Computed values

Sr-La-Pd compound SrLaPd2 (space group Pmmn, No. 59)
functional: DFT (r2SCAN)
K0: 50 GPa

Ba2RhO4 (space group I41/acd)
functional: DFT (r2SCAN)
shear modulus of elasticity: 49.5 GPa
elastic modulus: 130 GPa
Poisson's ratio σ: 0.31
density: 6.86 g/cm3
bulk modulus: 116 GPa

ScNiAl4 (space group P21/m), (110) surface, 7.6 Å film
functional: r2SCAN+rVV10
calculated band-gap energy: 0.0 eV

Zn2BeSe2Te (space group P3m1, No. 156), +2.25% biaxial strain in the (10-10) plane
functional: DFT-PBEsol
hole effective mass (harmonic mean over directions): 0.277 m0
strain energy per atom: 7.983 meV atom⁻¹
average in-plane stress (σxx + σyy)/2 (tensile > 0): 2.566 GPa

InGeTe3 (space group P-31m), (0001) surface
functional: DFT (r2SCAN)
surface ionization potential: 5.5 eV

W-Ag compound W6Ag (space group R-3, No. 148), (11-20) face, 11.9 Å film
functional: DFT-PBEsol
E_vac − EF: 4.7 eV

LaRuPbSi (space group P21/m), -1% uniaxial strain along [010]
functional: hybrid DFT (HSE06)
calculated band-gap energy: 0.0 eV

yttrium chromium titanium oxide (YCrTiO6) (space group Cc, No. 9)
functional: r2SCAN+U
chromium site moment: 0.94 μB